At the PBE level, europium nickel phosphide (EuNi5P3) (Cmcm) shows a unit cell volume (36 atoms) of 484.9 Å³.

According to r2SCAN+SOC, TaWAu (P4/nmm) has a conventional cell volume of 101.1 Å³, a number of atoms in the cell of 6 and a volume per atom of 16.85 Å³.

According to r2SCAN+rVV10, cesium thallium chloride (Cs3TlCl6) (R-3c) has a unit-cell volume (hexagonal axes) of 2252 Å³ and a number of atoms in the cell of 60.

At the HSE06 level, B2 AuTm shows a unit cell volume (Z = 1) of 44.26 Å³ and a volume per atom of 22.13 Å³.

At the r²SCAN level, lanthanum phosphide (LaP7) (P2_1/c) shows a cell volume V of 661.1 Å³ and a number of formula units Z of 4.

According to PBE+U, rubidium manganese fluoride (RbMn2F6) (Imma) has a cell volume (36 atoms) of 614.2 Å³.

According to PBE, EuTe2 (Pnma) has a unit cell volume of 379.8 Å³ and a number of formula units Z of 4.

According to MACE-MPA-0 (machine-learned potential), barium calcium titanium oxide (BaCaTi2O6) (Pm) has a cell volume V (10 atoms) of 126.9 Å³.

According to r2SCAN+rVV10, K2TeO4 (P2_1/c) has a volume of the conventional unit cell of 918.4 Å³ and a number of formula units Z of 8.

According to r²SCAN, intermetallic CaY3 (Pmm2) has a unit cell volume (4 atoms) of 139.5 Å³.

At the HISS level, LiY2AuO2Te2 (P-4m2) shows a volume of the unit cell of 157.4 Å³ and a number of formula units Z of 1.

According to MS1, titanium sulfide (Ti3S) (R-3c) has a conventional cell volume (hexagonal axes, 24 atoms) of 411.3 Å³ and a volume per atom of 17.14 Å³.

At the HSE06 level, Si4Ge3Sn (R3m) shows a unit-cell volume (hexagonal axes) of 546.2 Å³ and a number of atoms in the cell of 24.

At the HSE06 level, Zn3PbTeSSe2 (Cm) shows a unit cell volume (16 atoms) of 419.3 Å³.

At the r2SCAN+rVV10 level, TaNCl (Pmmn) shows a unit cell volume (6 atoms) of 103.7 Å³.

At the r²SCAN level, vanadium iridium germanide (VIrGe) (P-42m) shows a unit-cell volume of 198.0 Å³ and a number of atoms in the cell of 12.

At the LDA level, SnHg2SiAs4 (I-4) shows a unit cell volume of 404.6 Å³, a number of formula units Z of 2 and a volume per atom of 25.29 Å³.

At the SOGGA level, Sn3Si2 (Imma) shows a cell volume of 557.2 Å³ and a number of atoms in the cell of 20.

According to r2SCAN+rVV10, copper titanium telluride (Cu3TiTe4) (P-43m) has a cell volume V of 201.1 Å³, a number of atoms in the cell of 8 and a volume per atom of 25.14 Å³.

According to r²SCAN, Ag3Zn2F8 (C2/m) has a volume of the unit cell (26 atoms) of 376.0 Å³.

According to PBEsol, intermetallic MgMn4Sn (F-43m) has a unit cell volume of 311.1 Å³ and a number of formula units Z of 4.

According to LDA, lanthanum tungsten oxide (LaWO4) (Cmmm) has a cell volume (Z = 2) of 166.8 Å³.

According to SevenNet-l3i5 (machine-learned potential), bismuth aluminum oxide (BiAl3O6) (Pm) has a cell volume of 147.2 Å³ and a number of formula units Z of 1.

According to PBEsol, NiSe2 (I41/amd) has a cell volume of 458.0 Å³, a number of atoms in the cell of 24 and a volume per atom of 19.08 Å³.